DFT results

baddeleyite (zirconium dioxide), yttrium substituting for zirconium; HSE06; net spin moment (charge 0): 1 μB; net spin moment (charge -1): 0 μB
ZnTe in F-43m, N on Te's site next to a vacancy of Zn; HSE06 (remark: N_Te–v_Zn(+2) can rearrange into a lower defect; the host may rearrange around N_Te–v_Zn(+2); N_Te–v_Zn can rearrange into a lower defect); net spin moment (charge +2): 1 μB
beta-Ga2O3 in C2/m, Al on Ga's site next to Be on Ga's site; HSE06; net spin moment (charge +1): 2 μB; net spin moment (charge 0): 1 μB; net spin moment (charge -1): 0 μB
quartz (silicon dioxide) in P3₂21, arsenic substituting for silicon complexed with magnesium substituting for silicon; HSE06 (remark: the host may rearrange around As_Si–Mg_Si(+1)); net spin moment (charge +1): 0 μB